First-principles data

| compound | space group | theory | remark | result |
|---|---|---|---|---|
| Mn$_{13}$Si$_{2}$ | No. 2 | r²SCAN | the magnetic order is undecided | max. atomic moment 3.51 μB; net magnetization 0.00 T; absolute value of the spin polarization at E$_{F}$ 0.00 % |
| YTi4Co5 | P4/mmm | r²SCAN | the magnetic order is undecided | max. atomic moment 1.47 μB; net magnetization 0.33 T; absolute value of the spin polarization at E$_{F}$ 62 %; energy change from FM to the most stable non-FM ordering 0.0 meV per magnetic atom |
| Co$_{7}$Ni$_{2}$ | No. 162 | r²SCAN | - | max. atomic moment 2.04 μB; net magnetization 1.73 T; absolute value of the spin polarization at E$_{F}$ 71 %; energy change from FM to the most stable non-FM ordering 103 meV per magnetic atom |
| Ba3IrO5 | Immm | r²SCAN | - | max. atomic moment 0.31 μB; net magnetization 0.00 T; energy change from FM to the most stable non-FM ordering -26 meV per magnetic atom |